Calculated properties

When Sr4Be4(PO4)4(OH)3F in P1 is calculated with a search for surface states (r2SCAN) (remark: may differ on a face or cut of like energy), the calculated surface Eg with a semi-local functional is 5.10 eV.